We ran r²SCAN on TiVGa<sub>2</sub> (P4/mmm, no. 123) and found that its formation energy relative to the convex hull is 3 meV/atom, its crystal binding energy relative to isolated atoms is 4.18 eV/atom, its N(E<sub>F</sub>) is 0.39 per eV per atom, its bare Sommerfeld coefficient is 3.68 mJ/(mol K²) and its mass per unit volume is 6.67 g/cm3.